At the TM level, wurtzite AlSb shows a cell volume of 115.9 Å³ and a number of atoms in the cell of 4.